Calculated properties

Mn2WO5 [C2/c] by r2SCAN+U → electrons per atom (filled shells, Mn 3d) 5.2, band centre from the valence band top (filled shells, Mn 3d) -2.42 eV, electrons per atom (filled shells, W 5d) 3.0, band centre from the valence band top (filled shells, W 5d) -5.56 eV, electrons per atom (filled shells, O 2p) 5.0, band centre from the valence band top (filled shells, O 2p) -3.89 eV
Ti8NiSn2 [Cm] by r2SCAN meta-GGA → electrons per atom (filled shells, Ti 3d) 2.9, band centre from the Fermi level (filled shells, Ti 3d) -1.32 eV, electrons per atom (filled shells, Ni 3d) 8.8, band centre from the Fermi level (filled shells, Ni 3d) -2.28 eV, electrons per atom (filled shells, Sn 5s) 1.4, band centre from the Fermi level (filled shells, Sn 5s) -8.24 eV
La3Zn4Ge4 [C2/m] by r2SCAN meta-GGA → electrons per atom (filled shells, La 5d) 2.4, band centre from the Fermi level (filled shells, La 5d) -2.36 eV, electrons per atom (filled shells, La 4f) 0.2, band centre from the Fermi level (filled shells, La 4f) -1.79 eV, electrons per atom (filled shells, Zn 3d) 9.9, band centre from the Fermi level (filled shells, Zn 3d) -7.75 eV
Tl2CeAs2O6 [C2/m] by r2SCAN+rVV10 → electrons per atom (filled shells, O 2p) 4.8, band centre from the valence band top (filled shells, O 2p) -3.31 eV
LaGa2Sn2 [Cmcm] by r2SCAN meta-GGA → electrons per atom (filled shells, Ga 4p) 1.9, band centre from the Fermi level (filled shells, Ga 4p) -3.99 eV, electrons per atom (filled shells, Sn 5s) 1.5, band centre from the Fermi level (filled shells, Sn 5s) -6.87 eV, electrons per atom (filled shells, Sn 5p) 2.4, band centre from the Fermi level (filled shells, Sn 5p) -2.41 eV
Ba4SnP4 [P4_2/nmc] by r2SCAN+rVV10 → electrons per atom (filled shells, Ba 5p) 6.0, band centre from the valence band top (filled shells, Ba 5p) -13.02 eV, electrons per atom (filled shells, Sn 5s) 1.3, band centre from the valence band top (filled shells, Sn 5s) -8.04 eV, electrons per atom (filled shells, Sn 5p) 2.5, electrons per atom (filled shells, P 3p) 4.6
Gd3NbO7 [P-1] by r2SCAN meta-GGA → electrons per atom (filled shells, Gd 5d) 1.2, band centre from the valence band top (filled shells, Gd 5d) -2.52 eV, electrons per atom (filled shells, Gd 4f) 7.1, band centre from the valence band top (filled shells, Gd 4f) -2.23 eV, electrons per atom (filled shells, Nb 4d) 2.5, band centre from the valence band top (filled shells, Nb 4d) -3.88 eV
Fe2IrO6 [Pnnm] by r2SCAN+U → electrons per atom (filled shells, Fe 3d) 5.6, band centre from the valence band top (filled shells, Fe 3d) -5.98 eV, electrons per atom (filled shells, Ir 5d) 6.1, band centre from the valence band top (filled shells, Ir 5d) -4.87 eV, electrons per atom (filled shells, O 2p) 5.0, band centre from the valence band top (filled shells, O 2p) -3.36 eV
La2AgAlS5 [Cmc2_1] by r2SCAN meta-GGA → electrons per atom (filled shells, Ag 4d) 9.9, band centre from the valence band top (filled shells, Ag 4d) -2.86 eV, electrons per atom (filled shells, La 5d) 1.7, electrons per atom (filled shells, La 4f) 0.2, band centre from the valence band top (filled shells, La 4f) -1.60 eV, electrons per atom (filled shells, Al 3p) 1.6
SrYAl6 [Pmm2] by r2SCAN meta-GGA → electrons per atom (filled shells, Y 4d) 2.3, band centre from the Fermi level (filled shells, Y 4d) -1.79 eV, electrons per atom (filled shells, Al 3p) 2.2, band centre from the Fermi level (filled shells, Al 3p) -3.16 eV
TiPdAuZn [F-43m] by r2SCAN meta-GGA → electrons per atom (filled shells, Zn 3d) 10, band centre from the Fermi level (filled shells, Zn 3d) -7.56 eV
NiInZrSe3 [P21/m] by r2SCAN meta-GGA → electrons per atom (filled shells, Se 4p) 4.6, band centre from the Fermi level (filled shells, Se 4p) -3.55 eV
La3Pt7Cu2 [R-3m] by r2SCAN meta-GGA → electrons per atom (filled shells, Cu 3d) 9.7, band centre from the Fermi level (filled shells, Cu 3d) -2.82 eV
YMgCu2 [Amm2] by r2SCAN meta-GGA → electrons per atom (filled shells, Y 4d) 2.4, band centre from the Fermi level (filled shells, Y 4d) -2.06 eV, electrons per atom (filled shells, Cu 3d) 9.8, band centre from the Fermi level (filled shells, Cu 3d) -3.28 eV
Ti4TaZn5 [P4/mmm] by r2SCAN meta-GGA → electrons per atom (filled shells, Ti 3d) 3.2, band centre from the Fermi level (filled shells, Ti 3d) -1.47 eV, electrons per atom (filled shells, Ta 5d) 4.5, band centre from the Fermi level (filled shells, Ta 5d) -2.09 eV, electrons per atom (filled shells, Zn 3d) 9.9, band centre from the Fermi level (filled shells, Zn 3d) -7.26 eV
LaIrAl2 [R-3m] by r2SCAN meta-GGA → electrons per atom (filled shells, La 5d) 2.1, band centre from the Fermi level (filled shells, La 5d) -1.71 eV, electrons per atom (filled shells, La 4f) 0.1, band centre from the Fermi level (filled shells, La 4f) -1.55 eV, electrons per atom (filled shells, Ir 5d) 8.2, band centre from the Fermi level (filled shells, Ir 5d) -2.82 eV
Sc2Zn5Sn [Cmcm] by r2SCAN meta-GGA → electrons per atom (filled shells, Sn 5p) 3.8, band centre from the Fermi level (filled shells, Sn 5p) -2.75 eV
Ni4Zn3Ga [Pmma] by r2SCAN meta-GGA → electrons per atom (filled shells, Ni 3d) 9.0, band centre from the Fermi level (filled shells, Ni 3d) -1.90 eV, electrons per atom (filled shells, Zn 3d) 10, band centre from the Fermi level (filled shells, Zn 3d) -7.52 eV, electrons per atom (filled shells, Ga 4s) 1.4, band centre from the Fermi level (filled shells, Ga 4s) -7.70 eV
KCr2SnO8 [P1] by r2SCAN+U → electrons per atom (filled shells, K 3p) 6.0, band centre from the valence band top (filled shells, K 3p) -12.93 eV, electrons per atom (filled shells, Cr 3d) 3.9, band centre from the valence band top (filled shells, Cr 3d) -5.34 eV, electrons per atom (filled shells, Sn 5s) 0.6, band centre from the valence band top (filled shells, Sn 5s) -8.47 eV
V5Rh4Pd [P4/mmm] by r2SCAN meta-GGA → electrons per atom (filled shells, V 3d) 3.8, band centre from the Fermi level (filled shells, V 3d) -1.86 eV, electrons per atom (filled shells, Rh 4d) 8.2, band centre from the Fermi level (filled shells, Rh 4d) -3.26 eV, electrons per atom (filled shells, Pd 4d) 9.2, band centre from the Fermi level (filled shells, Pd 4d) -3.87 eV
Co2Pd2Pt [Immm] by r2SCAN meta-GGA → electrons per atom (filled shells, Co 3d) 7.6, band centre from the Fermi level (filled shells, Co 3d) -2.79 eV, electrons per atom (filled shells, Pd 4d) 9.3, band centre from the Fermi level (filled shells, Pd 4d) -3.11 eV, electrons per atom (filled shells, Pt 5d) 9.0, band centre from the Fermi level (filled shells, Pt 5d) -3.75 eV
Sr4NiRh2C5 [C2/m] by r2SCAN meta-GGA → electrons per atom (filled shells, Ni 3d) 8.8, band centre from the Fermi level (filled shells, Ni 3d) -1.63 eV, electrons per atom (filled shells, Rh 4d) 8.4, band centre from the Fermi level (filled shells, Rh 4d) -2.42 eV, electrons per atom (filled shells, C 2p) 3.4, band centre from the Fermi level (filled shells, C 2p) -4.57 eV
C7H14BiNO2S2 [P21] by r2SCAN+rVV10 → electrons per atom (filled shells, Bi 6p) 1.9, band centre from the valence band top (filled shells, Bi 6p) -3.00 eV, electrons per atom (filled shells, C 2p) 2.9, band centre from the valence band top (filled shells, C 2p) -5.38 eV, electrons per atom (filled shells, O 2p) 4.7, band centre from the valence band top (filled shells, O 2p) -3.64 eV
NiPdGa [Pnma] by r2SCAN meta-GGA → electrons per atom (filled shells, Ni 3d) 8.9, band centre from the Fermi level (filled shells, Ni 3d) -1.53 eV, electrons per atom (filled shells, Pd 4d) 9.3, band centre from the Fermi level (filled shells, Pd 4d) -3.40 eV, electrons per atom (filled shells, Ga 4s) 1.2, band centre from the Fermi level (filled shells, Ga 4s) -7.18 eV